We ran PET-MAD-S 1.6 (machine-learned potential) on wurtzite HgS (space group P63mc) and found that its cell volume (Z = 2) is 104.7 Å³.
When In3GaP4 (space group P-43m) is calculated with DFT-PBE, the cell volume V is 199.6 Å³ and the number of atoms in the cell is 8.
When Sr3HfTi2O9 (space group P-3m1) is calculated with MACE-MPA-0 (machine-learned potential), the conventional cell volume is 193.3 Å³ and the number of formula units Z is 1.
We ran DFT-PBEsol on Pd5AuBi4 (space group Immm) and found that its volume of the unit cell (Z = 2) is 414.3 Å³.
When TiAs (space group Cmcm) is calculated with DFT-r2SCAN, the volume of the conventional unit cell (Z = 8) is 276.9 Å³.
When Cd3HfRh8 (space group P3m1) is calculated with r²SCAN+SOC, the volume of the conventional unit cell (12 atoms) is 192.7 Å³ and the volume per atom is 16.06 Å³.
We ran r²SCAN+rVV10 on Mg4Hg11CoS16 (space group I-42m) and found that its unit cell volume (Z = 2) is 1551 Å³ and its volume per atom is 24.23 Å³.
When NaNCO (space group R3m) is calculated with DFT-r2SCAN, the volume of the unit cell (hexagonal axes) is 165.5 Å³ and the number of atoms in the cell is 12.